Calculated properties

ZrS3 [P2_1/m]
functional: DFT (r2SCAN)
large-polaron binding energy for holes: 27 meV
Fröhlich binding energy for electrons: 28 meV

ordered Mg0.75Cd0.25Te [P-4m2]
functional: DFT (r2SCAN)
large-polaron binding energy for holes: 34 meV
Fröhlich binding energy for electrons: 16 meV

Sr2MgGe2O7 [P-42_1m]
functional: DFT (r2SCAN)
Fröhlich binding energy for electrons: 128 meV